1. Mg3Sr2 (space group Cmce): r²SCAN ε′(633 nm) -11, imaginary permittivity ε″ at 633 nm 5.9